## Sc3CuSi3 (C2/m)
DFT (r2SCAN) results
reflectance at 450 nm: 48 %
reflectance at 550 nm: 47 %
reflectance at 633 nm: 46 %
reflectance at 650 nm: 46 %

## AuCu3-type USn3
DFT (r2SCAN) results
reflectance at 450 nm: 63 %
reflectance at 550 nm: 67 %
reflectance at 633 nm: 67 %
reflectance at 650 nm: 67 %

## ScIrAl (Pnma)
DFT (r2SCAN) results
reflectance at 450 nm: 54 %
reflectance at 550 nm: 49 %
reflectance at 633 nm: 52 %
reflectance at 650 nm: 54 %

## NiAsP (P2_13)
DFT (r2SCAN) results
reflectance at 450 nm: 60 %
reflectance at 550 nm: 61 %
reflectance at 633 nm: 57 %
reflectance at 650 nm: 57 %

## CaYRu2Si4 (Pm)
DFT (r2SCAN) results
reflectance at 450 nm: 41 %
reflectance at 550 nm: 41 %
reflectance at 633 nm: 42 %
reflectance at 650 nm: 42 %

## La8CSe4S3 (R-3m)
r²SCAN+rVV10 results
reflectance at 450 nm: 17 %
reflectance at 550 nm: 12 %
reflectance at 633 nm: 28 %
reflectance at 650 nm: 30 %

## SrMg2Ga (Cmcm)
DFT (r2SCAN) results
reflectance at 450 nm: 69 %
reflectance at 550 nm: 67 %
reflectance at 633 nm: 64 %
reflectance at 650 nm: 63 %

## Fe2Co5Ir (I4/mmm)
DFT (r2SCAN) results
reflectance at 450 nm: 54 %
reflectance at 550 nm: 55 %
reflectance at 633 nm: 58 %
reflectance at 650 nm: 59 %

## La3Au8In3 (Immm)
DFT (r2SCAN) results
reflectance at 450 nm: 49 %
reflectance at 550 nm: 61 %
reflectance at 633 nm: 67 %
reflectance at 650 nm: 67 %

## ZrRhIn2 (Cmcm)
DFT (r2SCAN) results
reflectance at 450 nm: 50 %
reflectance at 550 nm: 59 %
reflectance at 633 nm: 59 %
reflectance at 650 nm: 60 %

## Pt2NiGe (I4/mcm)
DFT (r2SCAN) results
reflectance at 450 nm: 60 %
reflectance at 550 nm: 67 %
reflectance at 633 nm: 65 %
reflectance at 650 nm: 64 %

## Pr5Bi3 (P6_3/mcm)
r²SCAN+rVV10 results
reflectance at 450 nm: 44 %
reflectance at 550 nm: 37 %
reflectance at 633 nm: 40 %
reflectance at 650 nm: 42 %

## ZrTi6Sb6 (P6/mmm)
DFT (r2SCAN) results
reflectance at 450 nm: 47 %
reflectance at 550 nm: 50 %
reflectance at 633 nm: 50 %
reflectance at 650 nm: 50 %

## Ti4SiPN2 (P-6m2)
DFT (r2SCAN) results
reflectance at 450 nm: 53 %
reflectance at 550 nm: 60 %
reflectance at 633 nm: 59 %
reflectance at 650 nm: 59 %

## Ba3Zn3Al (Cmcm)
DFT (r2SCAN) results
reflectance at 450 nm: 47 %
reflectance at 550 nm: 59 %
reflectance at 633 nm: 61 %
reflectance at 650 nm: 62 %

## BaCu2Si (Cmcm)
DFT (r2SCAN) results
reflectance at 450 nm: 40 %
reflectance at 550 nm: 43 %
reflectance at 633 nm: 45 %
reflectance at 650 nm: 45 %

## Cu2Au (Pnma)
DFT (r2SCAN) results
reflectance at 450 nm: 52 %
reflectance at 550 nm: 65 %
reflectance at 633 nm: 69 %
reflectance at 650 nm: 70 %

## RhZn2Ge (P6_3/mmc)
DFT (r2SCAN) results
reflectance at 450 nm: 53 %
reflectance at 550 nm: 50 %
reflectance at 633 nm: 47 %
reflectance at 650 nm: 47 %

## SrGaSi (Pmmm)
DFT (r2SCAN) results
reflectance at 450 nm: 46 %
reflectance at 550 nm: 36 %
reflectance at 633 nm: 31 %
reflectance at 650 nm: 32 %

## Ca3Pt9SiB2 (P-3m1)
DFT (r2SCAN) results
reflectance at 450 nm: 52 %
reflectance at 550 nm: 61 %
reflectance at 633 nm: 56 %
reflectance at 650 nm: 55 %

## In2Bi (I4/mmm)
r²SCAN+rVV10 results
reflectance at 450 nm: 74 %
reflectance at 550 nm: 77 %
reflectance at 633 nm: 78 %
reflectance at 650 nm: 78 %

## LaPd2Ag (R-3m)
DFT (r2SCAN) results
reflectance at 450 nm: 46 %
reflectance at 550 nm: 47 %
reflectance at 633 nm: 48 %
reflectance at 650 nm: 49 %

## Ti3NiIr2In2Ga (Amm2)
DFT (r2SCAN) results
reflectance at 450 nm: 53 %
reflectance at 550 nm: 54 %
reflectance at 633 nm: 56 %
reflectance at 650 nm: 57 %

## ScPt3Zn2 (P4/mmm)
DFT (r2SCAN) results
reflectance at 450 nm: 51 %
reflectance at 550 nm: 60 %
reflectance at 633 nm: 62 %
reflectance at 650 nm: 63 %